{"formula": "As6BGa3In2", "sg": "#6", "xc": "LDA", "cell volume V (12 atoms) [Å³]": 266.2}
{"formula": "Ca2NbO6Ti", "sg": "#123", "xc": "SevenNet-l3i5 (machine-learned potential)", "cell volume V (Z = 1) [Å³]": 125.6}
{"formula": "LaRuCuGa2", "sg": "P4/nmm", "xc": "r2SCAN", "cell volume V (10 atoms) [Å³]": 186.9, "volume per atom [Å³]": 18.69}
{"formula": "zircon-type lutetium(III) phosphate", "sg": "#141", "xc": "r2SCAN", "cell volume V [Å³]": 275.6, "number of atoms in the cell": 24}
{"formula": "diamond cubic Si", "sg": "Fd-3m", "xc": "GFN1-xTB (tight binding)", "cell volume V [Å³]": 175.9, "number of atoms in the cell": 8, "volume per atom [Å³]": 21.98}
{"formula": "TaMo3Se7Te", "sg": "P3m1", "xc": "rVV10", "cell volume V [Å³]": 267.7, "number of formula units Z": 1, "volume per atom [Å³]": 22.31}
{"formula": "scheelite-type yttrium vanadate", "xc": "PET-OMAD-S (machine-learned potential)", "cell volume V [Å³]": 278.4, "number of formula units Z": 4, "volume per atom [Å³]": 11.60}
{"formula": "AsB2N", "sg": "#115", "xc": "PET-OMAD-S (machine-learned potential)", "cell volume V (4 atoms) [Å³]": 38.05, "volume per atom [Å³]": 9.512}
{"formula": "CoLa2Sn2", "sg": "#12", "xc": "r2SCAN", "cell volume V (Z = 4) [Å³]": 549.8}
{"formula": "PbSnTi2Zr2", "sg": "#107", "xc": "r2SCAN", "cell volume V [Å³]": 255.4, "number of formula units Z": 2}
{"formula": "CuHo2Sb4", "sg": "#137", "xc": "r2SCAN+rVV10", "cell volume V [Å³]": 344.8, "number of atoms in the cell": 14}
{"formula": "RhS3V", "sg": "#14", "xc": "r2SCAN+rVV10", "cell volume V (20 atoms) [Å³]": 320.0, "volume per atom [Å³]": 16.00}
{"formula": "SbSc4SeTe2", "sg": "#139", "xc": "PBEsol", "cell volume V [Å³]": 373.9, "number of atoms in the cell": 16}
{"formula": "tellurium (Te)", "sg": "#152", "xc": "HSE06", "cell volume V (3 atoms) [Å³]": 108.9}
{"formula": "Fe2NiSn3", "sg": "#65", "xc": "PBEsol", "cell volume V [Å³]": 202.9, "number of formula units Z": 2}
{"formula": "Ti2RuOs", "sg": "Fm-3m", "xc": "r2SCAN", "cell volume V [Å³]": 232.3, "number of atoms in the cell": 16, "volume per atom [Å³]": 14.52}
{"formula": "AlNdSi2", "sg": "#164", "xc": "PBEsol", "cell volume V (8 atoms) [Å³]": 159.7}
{"formula": "Se7Sn", "sg": "#1", "xc": "r2SCAN+rVV10", "cell volume V (72 atoms) [Å³]": 2089}
{"formula": "CaMgGe2O6", "sg": "C2/c", "xc": "r2SCAN", "cell volume V [Å³]": 474.8, "number of formula units Z": 4, "volume per atom [Å³]": 11.87}
{"formula": "MoNb4Re", "sg": "#10", "xc": "PET-OMat-S (machine-learned potential)", "cell volume V (6 atoms) [Å³]": 103.4}
{"formula": "Se6Sn5", "sg": "#166", "xc": "vdW-DF2", "cell volume V (hexagonal axes) [Å³]": 1034, "number of atoms in the cell": 33}
{"formula": "Y2RuGa", "sg": "P4/mmm", "xc": "r2SCAN", "cell volume V [Å³]": 84.24, "number of atoms in the cell": 4}
{"formula": "AsP2Pb2SbZn2", "sg": "#5", "xc": "r2SCAN+rVV10", "cell volume V [Å³]": 420.4, "number of atoms in the cell": 16, "volume per atom [Å³]": 26.27}
{"formula": "RbCr5S8", "sg": "C2/m", "xc": "SevenNet-l3i5 (machine-learned potential)", "cell volume V [Å³]": 537.1, "number of formula units Z": 2}